Simulation summary

NaTeO2Br (space group P21/m)
functional: r2SCAN
energy separation between the two highest valence bands: 0.18 eV

trigonal Rb3CaGe2Cl9 (space group P-3m1, #164)
functional: r2SCAN+rVV10
energy separation between the two highest valence bands: 2.04 eV

monoclinic Tl3Pm2TbTe6 (space group C2/m, #12)
functional: r2SCAN+rVV10
energy separation between the two highest valence bands: 0.90 eV

tetragonal CsLiUF8 (space group I-4, #82)
functional: r2SCAN
energy separation between the two highest valence bands: 0.09 eV

trigonal TlMgScCl6 (space group P-31c, #163)
functional: r2SCAN+rVV10
energy separation between the two highest valence bands: 0.54 eV